With rev-vdW-DF2, we obtain for 1T-Nb2CS2 (P-3m1) a cell volume of 79.61 Å³ and a number of formula units Z of 1.
With r2SCAN, we obtain for Pt9NiMn2 (P-3m1) a cell volume (Z = 1) of 177.1 Å³.